BaMgPF in P4/nmm, no. 129
functional: DFT (r2SCAN)
average self-force constant of Ba: 88 N/m
average self-force constant of Mg: 104 N/m
average self-force constant of P: 107 N/m
average self-force constant of F: 59 N/m

Cd₂OS in Cm, no. 8
functional: DFT (r2SCAN)
average self-force constant of Cd: 115 N/m
average self-force constant of O: 143 N/m
average self-force constant of S: 125 N/m

Y₃Mg₂VS₈ in R-3m, no. 166
functional: DFT (r2SCAN)
average self-force constant of Y: 152 N/m
average self-force constant of Mg: 88 N/m
average self-force constant of V: 114 N/m
average self-force constant of S: 114 N/m

CsV₃O₈ (cesium trivanadate) in P2₁/m, no. 11
functional: DFT (r2SCAN)
average self-force constant of Cs: 28 N/m
average self-force constant of V: 622 N/m
average self-force constant of O: 258 N/m

In₅S₅Br in Pmn2₁, no. 31
functional: DFT (r2SCAN)
average self-force constant of In: 100 N/m
average self-force constant of S: 108 N/m
average self-force constant of Br: 48 N/m

CuSb₂F₁₂ (copper(II) hexafluoroantimonate) in P-1, no. 2
functional: r2SCAN+rVV10
average self-force constant of Cu: 212 N/m
average self-force constant of Sb: 785 N/m
average self-force constant of F: 167 N/m

CeNF in P4/nmm, no. 129
functional: DFT (r2SCAN)
average self-force constant of Ce: 250 N/m
average self-force constant of N: 173 N/m
average self-force constant of F: 67 N/m

LiZnSb in F-43m
functional: DFT (r2SCAN)
average self-force constant of Li: 35 N/m
average self-force constant of Zn: 61 N/m
average self-force constant of Sb: 115 N/m

GaAlBi2 in R3m
functional: r2SCAN+rVV10
average self-force constant of Ga: 108 N/m
average self-force constant of Al: 115 N/m
average self-force constant of Bi: 127 N/m

TmAsS in Pnma, no. 62
functional: DFT (r2SCAN)
average self-force constant of Tm: 126 N/m
average self-force constant of As: 114 N/m
average self-force constant of S: 127 N/m

C4H14F5N2Sc in Ibam
functional: r2SCAN+rVV10
average self-force constant of N: 985 N/m
average self-force constant of H: 240 N/m
average self-force constant of Sc: 321 N/m
average self-force constant of C: 828 N/m
average self-force constant of F: 93 N/m

K2Zn3(SeO3)4 in C2/c
functional: DFT (r2SCAN)
average self-force constant of K: 38 N/m
average self-force constant of Zn: 166 N/m
average self-force constant of Se: 560 N/m
average self-force constant of O: 228 N/m

Cu₂CoCrO₄ in P-3m1, no. 164
functional: r2SCAN+U
average self-force constant of Cu: 174 N/m
average self-force constant of Co: 474 N/m
average self-force constant of Cr: 400 N/m
average self-force constant of O: 290 N/m

C12H24Cl2CuMn2N4O8 in P-1
functional: r2SCAN+rVV10
average self-force constant of Cl: 57 N/m

MgIn₆WO₁₂ in P-1, no. 2
functional: r2SCAN+U
average self-force constant of Mg: 189 N/m
average self-force constant of In: 255 N/m
average self-force constant of W: 462 N/m
average self-force constant of O: 193 N/m

Sc₃GaO₆ in R-3, no. 148
functional: DFT (r2SCAN)
average self-force constant of Sc: 271 N/m
average self-force constant of Ga: 275 N/m
average self-force constant of O: 204 N/m

BaBi2O6 in P-31m
functional: DFT (r2SCAN)
average self-force constant of Ba: 73 N/m
average self-force constant of Bi: 457 N/m
average self-force constant of O: 169 N/m

YSnF₇ in P2₁/c, no. 14
functional: DFT (r2SCAN)
average self-force constant of Y: 257 N/m
average self-force constant of Sn: 575 N/m
average self-force constant of F: 133 N/m

Ga₂Se₃ (gallium(III) selenide) in I4₁md, no. 109
functional: r2SCAN+rVV10
average self-force constant of Ga: 162 N/m
average self-force constant of Se: 132 N/m

LuCuO₃ in Pnma, no. 62
functional: DFT (r2SCAN)
average self-force constant of Lu: 204 N/m
average self-force constant of Cu: 389 N/m
average self-force constant of O: 199 N/m

GeP3 in R-3m
functional: r2SCAN+rVV10
average self-force constant of Ge: 112 N/m
average self-force constant of P: 168 N/m

Cs₂PO₃F (cesium monofluorophosphate) in Pnma, no. 62
functional: DFT (r2SCAN)
average self-force constant of Cs: 34 N/m
average self-force constant of P: 1024 N/m
average self-force constant of O: 330 N/m
average self-force constant of F: 154 N/m

Gd2CBr in P63/mmc
functional: DFT (r2SCAN)
average self-force constant of Gd: 137 N/m
average self-force constant of C: 101 N/m
average self-force constant of Br: 60 N/m

La3Y13O24 in C2
functional: DFT (r2SCAN)
average self-force constant of La: 238 N/m
average self-force constant of Y: 236 N/m
average self-force constant of O: 152 N/m